Computed values

Y2CoSnO6 [Pmc21]
functional: r2SCAN+U+rVV10
volume of the conventional unit cell: 793.2 Å³
number of atoms in the cell: 60

MgHg5SeTe5 [P3m1]
functional: r²SCAN
volume of the conventional unit cell: 408.6 Å³
number of formula units Z: 1

Ca2AgZn3 [R-3m]
functional: HSEsol+SOC
volume of the conventional unit cell (hexagonal axes, Z = 3): 364.5 Å³
volume per atom: 20.25 Å³

Fe3CoNi6 [P21/m]
functional: PET-OMat-S (machine-learned potential)
volume of the conventional unit cell (20 atoms): 221.0 Å³
volume per atom: 11.05 Å³